Simulation summary

ε-bismuth(III) oxide by r²SCAN => cell volume 363.8 Å³, number of atoms in the cell 20
Cd2Au4LuLa (No. 123) by r²SCAN => cell volume 172.6 Å³, number of atoms in the cell 8
SnInCd2 (No. 123) by r²SCAN => cell volume (4 atoms) 97.80 Å³
Pb2AsTaO6 (No. 25) by SevenNet-0 (machine-learned potential) (remark: doubtful: it relaxed to a cell whose proportions differ from the given one's by over 8%) => cell volume (10 atoms) 162.5 Å³
scandium metaphosphate (ScP3O9) (No. 9) by r²SCAN => cell volume (Z = 12) 2065 Å³
AuNi4Zr (No. 216) by r²SCAN => cell volume (24 atoms) 311.0 Å³
magnesia (MgO) by GGA-PBEsol => cell volume (8 atoms) 74.60 Å³
Cd2BaPSb (No. 156) by MACE-MPA-0 (machine-learned potential) => cell volume (5 atoms) 148.6 Å³, volume per atom 29.72 Å³
CuBi2KS4 (No. 36) by r²SCAN => cell volume (Z = 4) 796.8 Å³, volume per atom 24.90 Å³
Ba3Pd3Sn2 (Pnma) by r²SCAN => cell volume (Z = 4) 963.5 Å³
Fe6DyGe6 (No. 63) by GGA-PBE => cell volume (52 atoms) 738.4 Å³
MoGd2O6 (No. 19) by r²SCAN => cell volume (Z = 4) 481.7 Å³
cobalt(II) telluride (CoTe) (No. 194) by r²SCAN => cell volume (4 atoms) 68.95 Å³
Al3CuNb2 (No. 194) by r²SCAN => cell volume 181.0 Å³, number of formula units Z 2, volume per atom 15.08 Å³
VBeZnBO6 (No. 5) by r²SCAN => cell volume 202.8 Å³, number of atoms in the cell 20, volume per atom 10.14 Å³
Au2P5 (No. 12) by r²SCAN => cell volume 551.6 Å³, number of atoms in the cell 28
LuBiO4 (C2/c) by r²SCAN => cell volume 305.2 Å³, number of atoms in the cell 24
BaMnO2 (P21/c) by r2SCAN+U => cell volume 534.1 Å³, number of formula units Z 8, volume per atom 16.69 Å³
platinum diantimonide (PtSb2) (No. 164) by GGA-PBEsol => cell volume (Z = 1) 69.62 Å³
In7PAs6 (No. 160) by CHGNet 0.3.0 (machine-learned potential) => cell volume (hexagonal axes) 1225 Å³, number of atoms in the cell 42, volume per atom 29.17 Å³
Pt3CaGe2 (No. 191) by r²SCAN => cell volume (6 atoms) 108.4 Å³, volume per atom 18.07 Å³
Al(OH)2Br·2H2O (No. 15) by r2SCAN+rVV10 => cell volume 515.5 Å³, number of atoms in the cell 48
ordered Ga0.5Al0.5N (No. 8) by DFT-LDA => cell volume (16 atoms) 171.1 Å³
RhMoTi2 (No. 225) by GGA-PBEsol => cell volume 234.3 Å³, number of formula units Z 4